Calculated properties

r²SCAN + SOC run on orthorhombic PbLa₃VO₈ in Cmcm, electrons finished: Seebeck coefficient S at T = 900 K and doping concentration 1e+18 cm⁻³ = -802 uV/K, Seebeck coefficient S at T = 900 K and doping concentration 1e+19 cm⁻³ = -604 uV/K, Seebeck coefficient S at T = 900 K and doping concentration 1e+20 cm⁻³ = -405 uV/K, Seebeck coefficient S at T = 900 K and doping concentration 1e+21 cm⁻³ = -203 uV/K
HSE06 + SOC run on CsPb(CO3)F in P-6m2, holes finished: Seebeck coefficient S at T = 900 K and doping concentration 1e+18 cm⁻³ = 677 uV/K, Seebeck coefficient S at T = 900 K and doping concentration 1e+19 cm⁻³ = 479 uV/K, Seebeck coefficient S at T = 900 K and doping concentration 1e+20 cm⁻³ = 284 uV/K, Seebeck coefficient S at T = 900 K and doping concentration 1e+21 cm⁻³ = 106 uV/K
HSE06 + SOC run on hexagonal La₃AgSiS₇ in P6₃, holes finished: Seebeck coefficient S at T = 900 K and doping concentration 1e+18 cm⁻³ = 746 uV/K, Seebeck coefficient S at T = 900 K and doping concentration 1e+19 cm⁻³ = 548 uV/K, Seebeck coefficient S at T = 900 K and doping concentration 1e+20 cm⁻³ = 351 uV/K, Seebeck coefficient S at T = 900 K and doping concentration 1e+21 cm⁻³ = 160 uV/K
HSE06 + SOC run on ScAl3N4 in Cm, electrons finished: Seebeck coefficient S at T = 900 K and doping concentration 1e+18 cm⁻³ = -551 uV/K, Seebeck coefficient S at T = 900 K and doping concentration 1e+19 cm⁻³ = -359 uV/K, Seebeck coefficient S at T = 900 K and doping concentration 1e+20 cm⁻³ = -207 uV/K, Seebeck coefficient S at T = 900 K and doping concentration 1e+21 cm⁻³ = -136 uV/K
HSE06 + SOC run on Li3Ba2NbN4 in C2/c, holes finished: Seebeck coefficient S at T = 900 K and doping concentration 1e+18 cm⁻³ = 824 uV/K, Seebeck coefficient S at T = 900 K and doping concentration 1e+19 cm⁻³ = 626 uV/K, Seebeck coefficient S at T = 900 K and doping concentration 1e+20 cm⁻³ = 427 uV/K, Seebeck coefficient S at T = 900 K and doping concentration 1e+21 cm⁻³ = 229 uV/K
HSE06 + SOC run on C20H26O16Zn2 in P-1, electrons finished: Seebeck coefficient S at T = 900 K and doping concentration 1e+18 cm⁻³ = -702 uV/K, Seebeck coefficient S at T = 900 K and doping concentration 1e+19 cm⁻³ = -504 uV/K, Seebeck coefficient S at T = 900 K and doping concentration 1e+20 cm⁻³ = -304 uV/K, Seebeck coefficient S at T = 900 K and doping concentration 1e+21 cm⁻³ = -84 uV/K
r²SCAN + SOC run on tetragonal YBiV₂O₈ in I4̄m2, electrons finished: Seebeck coefficient S at T = 900 K and doping concentration 1e+18 cm⁻³ = -789 uV/K, Seebeck coefficient S at T = 900 K and doping concentration 1e+19 cm⁻³ = -591 uV/K, Seebeck coefficient S at T = 900 K and doping concentration 1e+20 cm⁻³ = -392 uV/K, Seebeck coefficient S at T = 900 K and doping concentration 1e+21 cm⁻³ = -193 uV/K
r²SCAN + SOC run on BaAl2Si2 in Pnma, holes (remark: The undoped crystal's own electrons and holes change the coefficient by 10 μV/K or more up to 10²⁰ per cm³ at 300 K, up to 10²⁰ at 600 K and up to 10²¹ at 900 K, and the second set's often at heavier doping and lower temperature too. Those values, of which some even have their sign reversed, hang on the overlap, and on giving electrons and holes the same relaxation time. r2SCAN can close a real gap. HSE06 gives these bands no gap) finished: Seebeck coefficient S at T = 900 K and doping concentration 1e+18 cm⁻³ = -13 uV/K, Seebeck coefficient S at T = 900 K and doping concentration 1e+19 cm⁻³ = -12 uV/K, Seebeck coefficient S at T = 900 K and doping concentration 1e+20 cm⁻³ = 5 uV/K, Seebeck coefficient S at T = 900 K and doping concentration 1e+21 cm⁻³ = 70 uV/K